DFT results

Calculations on tetragonal ZrOS [P4/nmm] with r²SCAN yield a Zr RMS displacement per axis at 298 K of 0.057 Å, an O RMS displacement per axis at 298 K of 0.064 Å and a S RMS displacement per axis at 298 K of 0.067 Å.

Calculations on hexagonal NdPdSn [No. 189] with r²SCAN yield a spin polarization of the current (negative for minority spin) of 0.00 %, a min. plasma freq. over all directions of 2.17 eV, a largest principal value of the plasma frequency tensor of 3.09 eV, a ρ_0λ of 32.9 10⁻¹⁶ Ω m², a resistivity–mean free path product along the most favorable axis of 21.3 10⁻¹⁶ Ω m² and a ρ × λ (worst-case axis) of 45.4 10⁻¹⁶ Ω m².

Calculations on Li_Ca in monoclinic Ca₂O₇V₂ [No. 12] (in the growth that favours it most) with r2SCAN with HSE06 band edges yield an energy of defect formation with the Fermi level at the gap centre of 1.04 eV.

Calculations on KNO3 phase IV [Pnma] with r²SCAN yield an elastic stiffness C44 of 10.2 GPa, an elastic stiffness C55 of 12.9 GPa and an elastic stiffness C66 of 12.0 GPa.

With r²SCAN, we obtain for rhombohedral Ga₂MgSr₄ [No. 166] an elastic stiffness C11 of 41.2 GPa, an elastic stiffness C12 of 21.1 GPa, an elastic stiffness C13 of 10.3 GPa, an elastic stiffness C33 of 47.4 GPa, an elastic stiffness C44 of 14.8 GPa and an elastic stiffness C14 of -3.7 GPa.

With r2SCAN+rVV10, we obtain for a film of SiO₂ (100) [P4₁2₁2] on GaAs (110) [F4̄3m] a shortest interatomic distance across the interface of 1.83 Å.

With SOGGA, we obtain for tetragonal Ir₃Sc₂Y (101) [No. 123] (12.3 Å film) (remark: doubtful) a DOS near E_F (about ±0.2 eV) of 0.484 states/eV per atom.

Calculations on a film of Ir (110) [Fm3̄m] on Ba₃As₂O₈ (011̄2) [R3̄m] with r2SCAN+rVV10 yield a shortest interatomic distance across the interface of 2.09 Å and an interfacial dipole of 1.68 eV.

With r²SCAN, we obtain for Pd2Pt9Ag [P4/mmm] a V/N of 15.3 Å³ per atom.

Calculations on petalite (AlLiO₁₀Si₄) with r2SCAN shifted to the HSE06 gap yield an E_onset (direct absorption, α = 1/μm) of 8.71 eV, a calculated absorption onset relative to the band gap of 1.46 eV, an E_onset (direct absorption, α = 10/μm) of 9.15 eV, a linear absorption coefficient (direct transitions, 589 nm) of 0.00 per μm and a theoretical maximum power conversion efficiency of a 0.5 μm thick solar cell from direct absorption of 0.0 %.

Calculations on tetragonal ordered ZnSe₀.₈Te₀.₂ [No. 119] (+2% biaxial strain in the (100) plane, other dimensions held) with GGA-PBEsol yield a calculated energy gap of 0.76 eV.

With GGA-PBEsol, we obtain for V_Zr⁰ (15-fold site) in monoclinic GaSn₂Zr₅ [No. 15] (32-atom cell) a DOS near E_F (about ±0.4 eV) of 0.927 states/eV per atom.